| Crystal | Symmetry | Method | Cell volume [Å³] | Number of formula units Z |
|---|---|---|---|---|
| AlIn2N6Y3 | P3m1 | SevenNet-0 (machine-learned potential) | 197.9 | 1 |